Simulation summary

Compound  Symmetry  Case  Theory  Remark  Result
Pd5CuSn2  Pbam  neutral N interstitial, 32-atom cell  DFT (PBEsol)  -  density of states N(E) averaged over approximately E_F ± 0.4 eV 0.355 states/eV per atom
Ge5Se7  C2/m  +3% uniaxial strain along [100], other dimensions held  DFT (PBEsol)  doubtful  density of states N(E) averaged over approximately E_F ± 0.4 eV 0.360 states/eV per atom
CdTe5  P2/m  lattice parameters set to MnTe5 values  r2SCAN meta-GGA  -  density of states N(E) averaged over approximately E_F ± 0.4 eV 0.410 states/eV per atom; highest phonon frequency at q = 0 for the cell used in the calculation 139.5 cm⁻¹
BaCaNi2Si2  P4mm  -  r²SCAN+SOC  -  density of states N(E) averaged over approximately E_F ± 0.4 eV 0.667 states/eV per atom
Mn3Fe3Co2Ni4  P4mm  Pt substituting for Ni (site 1 of 4), 25% Pt  DFT (PBEsol)  -  density of states N(E) averaged over approximately E_F ± 0.4 eV 1.211 states/eV per atom; spin polarization P close to the Fermi level 12.79 %; highest spin moment of any atom 2.605 μB
Ag3BaSb2  P-1  -  r²SCAN+D3(BJ)  -  density of states N(E) averaged over approximately E_F ± 0.4 eV 0.212 states/eV per atom
Ca3ZnO  R-3m  Al substituting for Zn, 1 in 7  DFT (PBEsol)  -  density of states N(E) averaged over approximately E_F ± 0.4 eV 0.612 states/eV per atom
Al4CuRu  I4/mmm  -  vdW-DF-cx  -  density of states N(E) averaged over approximately E_F ± 0.4 eV 0.472 states/eV per atom
PdTiGe  P-62m  Hf_Ti, 16.7% Hf substitution  r²SCAN+rVV10  -  density of states N(E) averaged over approximately E_F ± 0.4 eV 0.537 states/eV per atom
YTiCu5Pd  Pmm2  -  HSE12s  -  density of states N(E) averaged over approximately E_F ± 0.4 eV 0.462 states/eV per atom; YTiPd6–YTiCu6 mixing energy (Pmm2 endmembers as reference) -36.46 meV/atom
SnPd2Ni  P4/mmm  -  SOGGA11  -  density of states N(E) averaged over approximately E_F ± 0.4 eV 0.755 states/eV per atom; Pd3Sn–Ni3Sn mixing energy (Pm-3m endmembers as reference) 7.402 meV/atom
AuIr2Ta  Immm  -  GAM  -  density of states N(E) averaged over approximately E_F ± 0.4 eV 0.670 states/eV per atom